With r²SCAN+rVV10, we obtain for Th2ScRb3Te6 in C2/m, no. 12 an electrons per atom (filled shells, Rb 4p) of 6.0, a band centre from the Fermi level (filled shells, Rb 4p) of -12.94 eV, an electrons per atom (filled shells, Sc 3d) of 1.7, a band centre from the Fermi level (filled shells, Sc 3d) of -2.77 eV, an electrons per atom (filled shells, Th 6d) of 2.7 and an electrons per atom (filled shells, Th 5f) of 0.5.
With r2SCAN, we obtain for BiRh4Sr2As3 in P-4m2, no. 115 an electrons per atom (filled shells, Rh 4d) of 8.5, a band centre from the Fermi level (filled shells, Rh 4d) of -2.58 eV, an electrons per atom (filled shells, Bi 6s) of 1.7, a band centre from the Fermi level (filled shells, Bi 6s) of -11.59 eV, an electrons per atom (filled shells, Bi 6p) of 3.2 and a band centre from the Fermi level (filled shells, Bi 6p) of -3.84 eV.